According to r²SCAN, La2Au2In3 (space group C2/m, monoclinic) has an energy above the convex hull of 68 meV/atom, an atomization energy per atom of 3.84 eV/atom, a DOS(E_F) of 0.66 per eV per atom, an unrenormalized Sommerfeld coefficient γ_0 of 10.92 mJ/(mol K²), a crystal density of 9.49 g/cm³ and a formation energy per atom including spin-orbit coupling of -0.730 eV/atom.